Calculated properties

| formula | symmetry | case | method | remark | result |
|---|---|---|---|---|---|
| rhombohedral W<sub>3</sub>V<sub>2</sub>Ta<sub>2</sub> | R-3m | - | SevenNet-0 (machine-learned potential) | - | frequency of the lowest Γ-point optical mode (negative values denote imaginary frequencies) 79.67 cm⁻¹ |
| monoclinic K<sub>3</sub>Sb<sub>2</sub>N<sub>2</sub>O<sub>6</sub>F<sub>7</sub> | C2/m | conduction electrons | HSE06 + spin-orbit coupling | - | S at carrier concentration 1e+18 cm⁻³ and T = 300 K -700 μV/K; S at carrier concentration 1e+19 cm⁻³ and T = 300 K -502 μV/K; S at carrier concentration 1e+20 cm⁻³ and T = 300 K -301 μV/K; S at carrier concentration 1e+21 cm⁻³ and T = 300 K -87 μV/K |
| orthorhombic Ni<sub>8</sub>Fe<sub>3</sub>Mn | Fmmm | - | HSE06 | doubtful: it includes the strain energy of another functional's geometry | formation energy from the elements -0.16 eV atom⁻¹ |
| rhombohedral AlFe<sub>3</sub>C | R-3m | double counting: fixed, kelvin: 600 | r²SCAN+DMFT at 600 K with a fixed double counting, paramagnetic | - | band gap of the paramagnetic state from DMFT 0.0 eV |
| α-quartz SiO2 | P3221 | Al on Si's site next to F on O's site | r2SCAN | - | E<sub>bind</sub> for (Al<sub>Si</sub>–F<sub>O</sub>)<sup>+</sup> from Al<sub>Si</sub><sup>0</sup> + F<sub>O</sub><sup>+</sup> (energy cost of separating the pair) 1.10 eV; E<sub>bind</sub> for (Al<sub>Si</sub>–F<sub>O</sub>)<sup>0</sup> from Al<sub>Si</sub><sup>-</sup> + F<sub>O</sub><sup>+</sup> (energy cost of separating the pair) 2.14 eV; E<sub>bind</sub> for (Al<sub>Si</sub>–F<sub>O</sub>)<sup>2-</sup> from Al<sub>Si</sub><sup>-</sup> + F<sub>O</sub><sup>-</sup> (energy cost of separating the pair) -0.93 eV |
| monoclinic Sn<sub>3</sub>Mo<sub>2</sub>Zr<sub>4</sub>C<sub>3</sub> | C2/c | - | r2SCAN | - | Zr 4d partial density of states at the Fermi level per eV per Zr atom 0.72; Mo 4d partial density of states at the Fermi level per eV per Mo atom 0.97; Sn 5s partial density of states at the Fermi level per eV per Sn atom 0.042; Sn 5p partial density of states at the Fermi level per eV per Sn atom 0.25; C 2p partial density of states at the Fermi level per eV per C atom 0.091 |
| triclinic C<sub>7</sub>H<sub>10</sub>AgClN<sub>2</sub>O<sub>4</sub> | P-1 | - | r²SCAN+rVV10 | - | m*<sub>DOS</sub> (electrons) 6.9 m₀; effective density of states at the conduction band edge at room temperature 4.5e+20 cm^-3; energy offset of the second conduction band from the first 0.12 eV; hole effective mass 11 m₀; density of states effective mass of holes 7.9 m₀; effective valence band density of states (300 K) 5.6e+20 cm^-3 |
| monoclinic VB<sub>3</sub> | C2/m | - | phonons alone in r²SCAN, at 300 K | - | r2SCAN electron mean free path at room temperature, including any spin-orbit correction 18.1 nm; resistivity due to electron-phonon scattering at room temperature 14.28 μΩ·cm |
| trigonal Cr<sub>2</sub>SrCs<sub>3</sub>Br<sub>9</sub> | P-3m1 | - | r²SCAN+U+rVV10 | - | Sr-site V<sub>zz</sub> -1.21 ×10²¹ V/m²; strontium electric field gradient (EFG) asymmetry parameter 0.00; abs(C<sub>Q</sub>) for Sr 8.90 MHz; frequency of the uppermost Sr NQR line 1.48 MHz; Cr-site V<sub>zz</sub> 0.04 ×10²¹ V/m²; chromium electric field gradient (EFG) asymmetry parameter 0.00 |
| Ba2ZnGe2O7 | P-421m | Sb on Ge's site | HSE06 | - | donor level (+/0) above E<sub>v</sub> 3.23 eV; donor level (+/0) below E<sub>c</sub> 1.81 eV; acceptor level (0/−) above E<sub>v</sub> 3.62 eV; acceptor level (0/−) below E<sub>c</sub> 1.41 eV |
| tetragonal AlK<sub>2</sub>H<sub>4</sub>F | P4/mmm | - | r2SCAN | - | in-plane (ab) electron effective mass 0.46 m₀; electron mass parallel to the c-axis 0.90 m₀ |
| melt-quenched amorphous LaAlO<sub>3</sub> | - | antimony at the aluminum position, mean over sites, Fermi level at the valence band's top, against rhombohedral Sb and fcc Al | r2SCAN | the same calculation in HSE06 failed its lab check; a learned potential made the glass | defect formation energy (q = +2) 2.29 eV; defect formation energy (q = +1) 4.24 eV; defect formation energy (q = 0) 5.48 eV; defect formation energy (q = -1) 8.89 eV |
| Nd2(C3H2O6)3·6H2O | R32 | - | r²SCAN and r²SCAN+rVV10 | signs depend on the cell's orientation | lattice-mediated part of the Pockels coefficient r<sub>11</sub> -0.43 pm/V; lattice-mediated part of the Pockels coefficient r<sub>41</sub> -0.33 pm/V |
| monoclinic ReRaN<sub>3</sub> | C2/c | - | r2SCAN | - | formation energy from the elements -0.61 eV atom⁻¹ |
| monoclinic Bi<sub>6</sub>HfO<sub>16</sub>P<sub>2</sub> | C2 | fluorine at the oxygen position, site 2b at 0 0.76 0.5 | HSE06 | further charges may be stable | transition level (+/−) above E<sub>v</sub> 3.87 eV; transition level (+/−) below E<sub>c</sub> 0.25 eV |
| Bi4SiTe7 | P-3m1 | - | r²SCAN+rVV10 | - | convex hull distance ΔE<sub>hull</sub> 76 meV/atom; cohesion energy 2.88 eV atom⁻¹; D<sub>calc</sub> 7.34 g/cm^3; DFT+SOC formation energy -0.107 eV atom⁻¹ |
| tetragonal Al<sub>2</sub>BeSiN<sub>4</sub> | I-42m | temperature: 300 | HSE06 | - | BTE-calculated κ<sub>latt</sub> in the direction of easiest heat flow at room temperature (DFT-HSE06) 126.84 W/m·K; mean lattice contribution to the thermal conductivity at room temperature with all elements monoisotopic (Boltzmann equation, HSE06) 115.39 W/m·K; fractional four-phonon scattering rate Γ<sub>4</sub>/Γ<sub>tot</sub> of heat-carrying phonons at room temperature from the HSE06 Boltzmann transport equation (BTE) 2.2 %; HSE06 BTE mean free path Λ<sub>50</sub> at 50% thermal conductivity accumulation at room temperature 134.6 nm; lattice thermal conductivity κ<sub>a</sub> at room temperature (Boltzmann transport, HSE06 hybrid functional) 107.87 W/m·K; phononic thermal conductivity κ<sub>ph</sub> parallel to the crystallographic b axis at room temperature from the BTE at the HSE06 level 107.87 W/m·K |
| orthorhombic IrRhLa | Imma | - | r2SCAN | - | bulk modulus K 166 GPa |
| tetragonal In<sub>2</sub>Ti<sub>6</sub>N | P4/mmm | - | rev-vdW-DF2 | doubtful: it includes the strain energy of another functional's geometry | formation energy from the elements -0.59 eV atom⁻¹ |
| hexagonal Pt<sub>3</sub>Pd<sub>2</sub>Ca | P6/mmm | - | r2SCAN | - | interband part of Im ε(ω) at a photon energy of 0.5 eV 96; interband part of Im ε(ω) at a photon energy of 0.75 eV 34; interband part of Im ε(ω) at a photon energy of 1 eV 52; interband part of Im ε(ω) at a photon energy of 1.25 eV 35; interband part of Im ε(ω) at a photon energy of 1.5 eV 31; interband part of Im ε(ω) at a photon energy of 2 eV 20 |
| monoclinic Y<sub>3</sub>ScGeBiTe<sub>2</sub> | Pm | - | HSE06 | - | computed VBM–CBM gap 0.00 eV |
| orthorhombic SbO<sub>5</sub>As | P2<sub>1</sub>2<sub>1</sub>2<sub>1</sub> | vacant antimony site, in the growth that favours it most | r²SCAN with HSE06 band edges | - | ΔE<sub>f</sub>(q = -4) with the Fermi energy at the VBM 22.05 eV; ΔE<sub>f</sub>(q = -5) with the Fermi energy at the VBM 26.53 eV |
| PtAsP | P21/c | - | r2SCAN | - | As-site V<sub>zz</sub> 8.01 ×10²¹ V/m²; arsenic electric field gradient (EFG) asymmetry parameter 0.62; abs(C<sub>Q</sub>) for As 60.2 MHz; frequency of the uppermost As NQR line 32.0 MHz; P-site V<sub>zz</sub> 3.50 ×10²¹ V/m²; phosphorus electric field gradient (EFG) asymmetry parameter 0.38 |
| rhombohedral PbBi<sub>2</sub>SnO<sub>6</sub> | R3 | - | PBEsol | - | m<sub>e</sub>* 1.62 m₀ |